Computed values

With r2SCAN meta-GGA, we obtain for Sn$_{4}$VTi (I4/mcm) a Ti–V nearest-neighbor distance of 2.85 Å and a V–Sn nearest-neighbor distance of 2.87 Å. With r2SCAN meta-GGA, we obtain for Cu$_{3}$IrMg$_{2}$ (R-3m) a NN Cu–Cu separation of 2.41 Å, an Ir–Cu nearest-neighbor distance of 2.57 Å and a Mg–Ir nearest-neighbor distance of 2.83 Å. With r²SCAN+rVV10, we obtain for C$_{6}$H$_{8}$F$_{5}$NS (P-1) a H–N nearest-neighbor distance of 1.04 Å, a C–H nearest-neighbor distance of 1.08 Å, a NN C–C separation of 1.37 Å, a S–F nearest-neighbor distance of 1.58 Å and a H–F nearest-neighbor distance of 1.61 Å. Calculations on AcSmRb$_{2}$Te$_{4}$ (P2/m) with r²SCAN+rVV10 yield a Sm–Te nearest-neighbor distance of 3.17 Å, an Ac–Te nearest-neighbor distance of 3.31 Å and a Rb–Te nearest-neighbor distance of 3.60 Å. Calculations on YZrFe2Ge2C (Cm) with r2SCAN meta-GGA yield a Fe–C nearest-neighbor distance of 1.87 Å, a Fe–Ge nearest-neighbor distance of 2.40 Å, a Zr–C nearest-neighbor distance of 2.40 Å and an Y–C nearest-neighbor distance of 2.58 Å. Calculations on Cu3MnS4 (I-42m) with r2SCAN meta-GGA yield a Cu–S nearest-neighbor distance of 2.26 Å and a Mn–S nearest-neighbor distance of 2.26 Å. With r2SCAN meta-GGA, we obtain for GaPd$_{8}$Si$_{2}$ (C2/m) a Pd–Si nearest-neighbor distance of 2.35 Å and a Pd–Ga nearest-neighbor distance of 2.51 Å. With r2SCAN meta-GGA, we obtain for In$_{8}$MgLa$_{2}$ (P4/mmm) a Mg–In nearest-neighbor distance of 2.92 Å, a NN In–In separation of 3.20 Å and a La–In nearest-neighbor distance of 3.33 Å. Calculations on Mg$_{2}$Y$_{2}$Ge$_{3}$ (C2/m) with r2SCAN meta-GGA yield a NN Ge–Ge separation of 2.47 Å, a Mg–Ge nearest-neighbor distance of 2.63 Å and an Y–Ge nearest-neighbor distance of 2.87 Å. Calculations on GaY$_{6}$As$_{2}$ (P-62m) with r²SCAN+rVV10 yield an Y–Ga nearest-neighbor distance of 2.91 Å and an Y–As nearest-neighbor distance of 2.99 Å. With r2SCAN meta-GGA, we obtain for ZnMg$_{2}$Sr$_{5}$ (Pbam) a Sr–Zn nearest-neighbor distance of 3.22 Å and a Sr–Mg nearest-neighbor distance of 3.59 Å. With r2SCAN meta-GGA, we obtain for Rh$_{5}$CrAs (P4/mmm) a Rh–As nearest-neighbor distance of 2.47 Å, a Cr–Rh nearest-neighbor distance of 2.66 Å and a NN Rh–Rh separation of 2.66 Å. With r²SCAN+rVV10, we obtain for NaSbTe$_{2}$ (R-3m) a Sb–Te nearest-neighbor distance of 3.08 Å and a Na–Te nearest-neighbor distance of 3.21 Å. Calculations on TlRbGeSeS$_{2}$ (C2/m) with r²SCAN+rVV10 yield a Ge–S nearest-neighbor distance of 2.18 Å, a Ge–Se nearest-neighbor distance of 2.30 Å, a Tl–S nearest-neighbor distance of 2.98 Å and a Rb–S nearest-neighbor distance of 3.37 Å. Calculations on Ni$_{2}$Ca$_{3}$ (R-3) with r2SCAN meta-GGA yield a NN Ni–Ni separation of 2.33 Å and a Ca–Ni nearest-neighbor distance of 2.84 Å. Calculations on SnInTe (R-3m) with r²SCAN+rVV10 yield a NN Sn–Sn separation of 2.77 Å, an In–Sn nearest-neighbor distance of 2.79 Å and an In–Te nearest-neighbor distance of 2.88 Å.